DFT results

Within r2SCAN meta-GGA, the Co3WN4 (010) surface (#31) (slab: large) is found to have an adsorption energy of F by r2SCAN of -0.37 eV.